compound	symmetry	functional	calculated gap in the Hubbard-I limit, where it is zero or a 4f level sets it [eV]
Pt3U	P6_3/mmc	PBEsol with Hubbard-I f levels	0.00